DFT results

r2SCAN gives Sn2CdPb3Se6 (Amm2) a min. optical phonon freq. at Γ (imag. as negative) of -70.18 cm^-1.

MACE-MPA-0 (machine-learned potential) predicts that La2AsBi (R-3m) has a min. optical phonon freq. at Γ (imag. as negative) of 82.35 cm^-1.